Calculated properties

With r2SCAN, we obtain for GaVO2 (space group R-3m) a net magnetic moment of 0.00 μB/formula unit.

With r2SCAN, we obtain for SrY3HfN5 (space group P3m1) a net magnetic moment of 0.00 μB/formula unit.

Calculations on V3Cr2Al2 (space group R-3m) with r2SCAN yield a net magnetic moment of 1.25 μB/formula unit.

Calculations on CsVI6 (space group F-43m) with PBEsol yield a net magnetic moment of 0.40 μB/formula unit.

Calculations on rutile-type FeF2 with BLYP (remark: in its own antiferromagnetic order) yield a net magnetic moment of 0.00 μB/formula unit.

With PBE+U, we obtain for BaGdAuAl3 (space group Fddd) a net magnetic moment of 0.00 μB/formula unit.

Calculations on VSnNbS6 (space group Cm) with LDA (remark: doubtful: the smearing may have much effect on the result) yield a net magnetic moment of 0.48 μB/formula unit.

Calculations on CoAlSb (space group F-43m) with PBEsol yield a net magnetic moment of 0.00 μB/formula unit.